First-principles data

yttrium chloride in P6_3/mcm by vdW-DF-cx -> net moment 0.00 μB/formula unit
Cr18Si5O33(CH3)5(BO3) in R3 by r²SCAN+U+rVV10 -> magnetic moment per formula unit 0.00 μB
potassium manganese chromium selenide K3MnCr2Se6 in C2/m by r2SCAN -> magnetic moment 10.00 μB per formula unit
intermetallic Co3Zn in P4/mmm by SCAN -> magnetic moment 5.13 μB/formula unit
MnAl2O4F in P3_2 by r2SCAN (remark: another spin order may be lower) -> magnetic moment per formula unit 4.0 μB
titanium silver boride TiAgB in P-3m1 by r2SCAN -> net moment 0.00 μB/formula unit
Lu2RuTe2 in I-42d by r2SCAN -> magnetic moment 0.00 μB per formula unit
zinc nitride in P6_3/mmc by HSE06 -> magnetic moment 0.00 μB per formula unit
AlBi2FeO6 in R3 by PBEsol (remark: other calculations of this phase find no net moment) -> magnetic moment 5.0 μB/formula unit
copper magnesium vanadium oxide CuMgV2O7 in Cc by r2SCAN -> magnetic moment per formula unit 0.00 μB
germanium telluride in Pmc2_1 by r²SCAN+D4 -> magnetic moment 0.00 μB per formula unit
In28Ga3AsO48 in P-1 by HSEsol -> total spin moment 0.00 μB/formula unit
ScIrAl4GeSi in R3m by r2SCAN -> magnetic moment 0.00 μB/formula unit
Sr5Co2F16 in Ccce by r²SCAN+U -> net moment per formula unit 0.00 μB
titanium iron rhodium silicide TiFeRhSi in F-43m by r2SCAN -> magnetic moment 0.00 μB/formula unit
Ca3Fe2O5Cl2 in Cmme by r²SCAN+U -> total spin moment 0.00 μB per formula unit
Na5Ni3F18 in C2 by r²SCAN+U (remark: the magnetic order is undecided) -> magnetic moment per formula unit 1.00 μB
intermetallic YSc in C2/m by r2SCAN -> net moment per formula unit 0.00 μB
beryllium aluminum nitride Be3AlN3 in R-3 by r2SCAN -> magnetic moment per formula unit 0.00 μB
thallium tantalum selenide Tl3TaSe2 in P-6m2 by r²SCAN+rVV10 -> magnetic moment 0.00 μB per formula unit
intermetallic PtMn in Pm-3m by r²SCAN+SOC (remark: not the ground state) -> net magnetic moment 4.59 μB/formula unit
SrNdGaO4 in Cmcm by rev-vdW-DF2 (remark: 4f moments left out) -> total magnetic moment 0.00 μB/formula unit
cesium zirconium nitride CsZr2N3 in P6_3/mmc by r2SCAN -> net magnetic moment 0.00 μB/formula unit
intermetallic Pt2VGa in P4/mmm by r2SCAN -> magnetic moment 0.00 μB per formula unit
thallium iron chloride TlFeCl4 in I4_1/a by r²SCAN+U+rVV10 -> total spin moment 0.00 μB/formula unit
CoPt2Ni in P-1 by vdW-DF-cx (remark: another spin order may be lower) -> total magnetic moment 3.08 μB per formula unit
intermetallic Mg3Pt6HgGa2 in I4/mmm by r2SCAN -> total spin moment 0.00 μB per formula unit
Ti3GeO8 in C222 by r²SCAN+U -> magnetic moment 0.00 μB per formula unit
lanthanum ruthenium manganese oxide La2RuMnO6 in Fm-3m by PBE+U (remark: another spin order may be lower) -> magnetic moment per formula unit 4.88 μB
intermetallic Ni7Pd in P4/mmm by r2SCAN -> total spin moment per formula unit 5.48 μB
cobalt carbide Co4C in Pm-3m by r2SCAN -> total spin moment 6.81 μB/formula unit
Nd2NiPtO6 in P21/c by r²SCAN+U (remark: 4f moments left out) -> magnetic moment 0.00 μB/formula unit